Calculated properties

- CaMgCo4 (F-43m), +1.5% uniaxial strain along [001], other dimensions held: PBEsol+DMFT Sommerfeld constant 132.00 mJ/(mol K²)
- SrFe2NAs (Cmcm, #63), (100) facet, 5.8-Å-thick slab: PBEsol+DMFT Sommerfeld constant 36.585 mJ/(mol K²)
- Zr4RuRh (P4/mmm, #123): PBEsol+DMFT Sommerfeld constant 13.080 mJ/(mol K²)
- FeB2 (R-3m): PBEsol+DMFT Sommerfeld constant 5.241 mJ/(mol K²)
- NiSi2 (Fm-3m): PBEsol+DMFT Sommerfeld constant 2.085 mJ/(mol K²)
- Co3Cu4Ni (Pm, #6): PBEsol+DMFT Sommerfeld constant 128.88 mJ/(mol K²)
- Ru3Sn4 (R-3m): PBEsol+DMFT Sommerfeld constant 8.981 mJ/(mol K²)
- Y3PdIn2Al3 (P-62m, #189): PBEsol+DMFT Sommerfeld constant 7.101 mJ/(mol K²)
- Ti4Pt (R-3m): PBEsol+DMFT Sommerfeld constant 19.110 mJ/(mol K²)
- HfTaV2S8 (P2/m, #10), two-dimensional structure, 1-layer: PBEsol+DMFT Sommerfeld constant 62.17 mJ/(mol K²)
- HfMoSi4C6 (Pmm2): PBEsol+DMFT Sommerfeld constant 4.79 mJ/(mol K²)
- Hf3TiN3 (R3m, #160): PBEsol+DMFT Sommerfeld constant 13.909 mJ/(mol K²)
- LiLaRhSi2 (F222, #22): PBEsol+DMFT Sommerfeld constant 7.965 mJ/(mol K²)
- Co2AlSi, slab cut parallel to the (110) plane, thickness ≈ 8 Å, indices referred to the ordered cell: PBEsol+DMFT Sommerfeld constant 14.084 mJ/(mol K²)
- NbCu7 (Fm-3m, #225), in the unit cell of CrCu7: PBEsol+DMFT Sommerfeld constant 36.664 mJ/(mol K²)
- MoSi4C5 (R3m), +1% biaxial strain in the (0001) plane: PBEsol+DMFT Sommerfeld constant 3.09 mJ/(mol K²)